Simulation summary

| compound | symmetry | functional | intensity reflection coefficient at 450 nm [%] | intensity reflection coefficient at 550 nm [%] | intensity reflection coefficient at 633 nm [%] | intensity reflection coefficient at 650 nm [%] |
|---|---|---|---|---|---|---|
| ScZr5 | Amm2 | DFT-r2SCAN | 61 | 62 | 61 | 61 |
| InRhRuSc | F-43m | DFT-r2SCAN | 43 | 44 | 49 | 51 |
| Ga4NbTi2 | I4/mmm | DFT-r2SCAN | 46 | 50 | 49 | 49 |
| AlGaRh2 | P4/mmm | DFT-r2SCAN | 45 | 42 | 45 | 45 |
| SnRu4Sc5 | P4/mmm | DFT-r2SCAN | 43 | 48 | 49 | 49 |
| Mg2Al | Cmcm | DFT-r2SCAN | 88 | 86 | 86 | 87 |
| Sc2ZrZn8 | Immm | DFT-r2SCAN | 52 | 53 | 55 | 54 |
| GaZr4C2P | P-6m2 | DFT-r2SCAN | 43 | 44 | 44 | 45 |
| Ag3Pd2Mg4 | P-3m1 | DFT-r2SCAN | 43 | 80 | 90 | 91 |
| Ba2Zn5Ge | Cmcm | DFT-r2SCAN | 49 | 58 | 65 | 64 |
| VWIr2 | Cmmm | DFT-r2SCAN | 60 | 60 | 56 | 55 |
| GaIrRhLa2 | P4/nmm | DFT-r2SCAN | 53 | 53 | 57 | 57 |
| ZnFe4Zr | F-43m | DFT-r2SCAN | 46 | 58 | 55 | 55 |
| AlNiYb | P-62m | DFT-r2SCAN | 54 | 56 | 59 | 59 |
| RhCoTi2 | Fm-3m | DFT-r2SCAN | 53 | 49 | 49 | 48 |
| HfTiZn2 | Fm-3m | DFT-r2SCAN | 51 | 52 | 54 | 54 |